Calculations on n-type carriers in ordered CuGaTe0.5Se1.5 (C2, no. 5) with HSE06 with spin–orbit coupling yield a S (900 K, doping 1e+18 cm⁻³) of -373 uV/K, a S (900 K, doping 1e+19 cm⁻³) of -190 uV/K and a S (900 K, doping 1e+20 cm⁻³) of -90 uV/K. With DFT (PBEsol), we obtain for AgTe2S (Cm, no. 8) a calculated electronic band gap of 0.0 eV.